We ran an optimally tuned hybrid (PBE-based) on ZrSr4O6 [R-3c] and found that its tuned share of exact exchange at short range is 25.7 % and its spread of the Wannier function that it's tuned on is 1.35 Å².